Simulation summary

r2SCAN, against HSE06's band edges run on monoclinic Al7BN8 in #8, interstitial Cl atom (Cl_i) finished: defect's donor level, below the conduction-band bottom = 2.66 eV, defect's acceptor level, above the valence-band top = 2.43 eV, defect's deepest level, from the nearer band edge = 2.43 eV
r2SCAN run on monoclinic La5YCo3 in #12 finished: volume = 29.7 Å³ per atom
PBEsol run on rhombohedral V2Ru3Fe3 in #160 finished: density of states within about 0.4 eV of the Fermi level = 0.837 states/eV per atom, spin polarisation near the Fermi level = -7.93 %, largest spin moment on one atom = 2.909 μB
r2SCAN+rVV10 run on TaSe3 (10-1) (P21/m) on a PdSe (100) (P42/mbc) substrate finished: shortest distance across = 2.57 Å, interface dipole = -0.20 eV
r2SCAN shifted to the HSE06 gap run on PbRu(PO4)2 in C2/m finished: theoretical onset above band gap = 0.13 eV, onset of direct absorption at 10 per μm = 2.30 eV, direct absorption at 589 nm = 0.11 per μm, efficiency of an ideal solar cell 0.5 μm thick by direct absorption = 14.9 %
r2SCAN run on hexagonal Ta4Zn3 in #191 finished: unscreened plasma energy of free electrons = 4.04 eV, least unscreened plasma energy over polarisations = 3.36 eV, sunlight absorbed by an opaque piece = 39 %, daylight through a 10 nm film = 18 %, mean interband ε2 from 800 to 2500 nm = 43
r2SCAN+rVV10 run on KIn2AlCl6 in P-3m1 finished: nearest neighbours (Al–Cl) = 2.34 Å, nearest neighbours (In–Cl) = 3.03 Å, nearest neighbours (K–Cl) = 3.10 Å
r2SCAN+rVV10 run on TaNi3 (010) (Pmmn) on an InSe (0001) (R3m) substrate (remark: this method failed a lab check: work of separation) finished: work of separation = 1.42 J/m²